First-principles data

compound & symmetry & functional & result \\
\hline
ScO(NO$_3$) & Cmme & rev-vdW-DF2 & magnetic moment per formula unit 0.00 μB \\
YCo$_2$ & P6/mmm & r2SCAN & net magnetic moment per formula unit 0.00 μB \\
LiMnCrF$_6$ & C2/c & PBE & total magnetic moment 8.00 μB/formula unit \\
CuInGe$_2$As$_4$ & I$\bar{4}$ & r2SCAN & total spin moment 0.00 μB/formula unit \\